## Ag2HgSiSe2S2 (space group C2)
r²SCAN results
silver phonon band centre: 68 1/cm
mercury phonon band centre: 53 1/cm
silicon phonon band centre: 360 1/cm
selenium phonon band centre: 148 1/cm
sulfur phonon band centre: 252 1/cm

## Tl2Au2P2Se6 (space group C2/m)
r²SCAN+rVV10 results
thallium phonon band centre: 36 1/cm
gold phonon band centre: 73 1/cm
phosphorus phonon band centre: 372 1/cm
selenium phonon band centre: 135 1/cm

## SnGe7 (space group P-43m)
r²SCAN results
mean vibrational frequency: 178 1/cm
Debye temperature θ_D from the average phonon frequency: 342 K
width of the widest forbidden frequency range between phonon bands: 0 1/cm
zero-point vibrational energy: 33.1 meV per atom
c_V(298 K): 0.296 kJ/(kg K)

## BaYCo2O5 (space group P1)
r²SCAN+U results
barium phonon band centre: 101 1/cm
yttrium phonon band centre: 165 1/cm
cobalt phonon band centre: 236 1/cm
oxygen phonon band centre: 372 1/cm